Ba₃BO₃As (P6₃/mmc); r2SCAN shifted to the HSE06 gap; n(E ⊥ c) at 589 nm 2.42; n (E ∥ c, λ = 589 nm) 2.43
LaPb₂NaS₄ (I4/mmm); r2SCAN shifted to the HSE06 gap + SOC; n(E ⊥ c) at 589 nm 3.61; n (E ∥ c, λ = 589 nm) 3.73
BiInK₂O (P2₁/m); r2SCAN shifted to the HSE06 gap + SOC; n (E ∥ b, λ = 589 nm) 2.29; n (λ = 589 nm, E at 11° to c) 2.61; refractive index n at 34° from [100] (λ = 589 nm) 3.12
C₁₁H₁₄N₂O₂ (C2/c); r2SCAN+rVV10 shifted to the HSE06 gap; refractive index n at 19° from [100] (λ = 589 nm) 1.60; n (E ∥ b, λ = 589 nm) 1.60; n (λ = 589 nm, E at 13° to c) 1.75
PdMnTl₂Br₆ (C2/m); r2SCAN+U+rVV10 shifted to the HSE06 gap; refractive index n at 23° from [100] (λ = 589 nm) 2.35; n (λ = 589 nm, E at 29° to c) 2.75; n (E ∥ b, λ = 589 nm) 3.00
C14H12CdN4OS2 (C2/c); r2SCAN+rVV10 shifted to the HSE06 gap; n (λ = 589 nm, E at 17° to c) 1.74; n (E ∥ b, λ = 589 nm) 1.91; refractive index n at 20° from [100] (λ = 589 nm) 2.06
K2LaPmTe4 (P2/m); r2SCAN+rVV10 shifted to the HSE06 gap; index of refraction at 589 nm for light polarized perpendicular to the ab-plane 2.60; refractive index na at 589 nm 2.91; n (E ∥ b, λ = 589 nm) 2.91
PtOsTi₂Sb₂ (I4̄2d); r2SCAN shifted to the HSE06 gap; n(E ⊥ c) at 589 nm 5.32; n (E ∥ c, λ = 589 nm) 5.29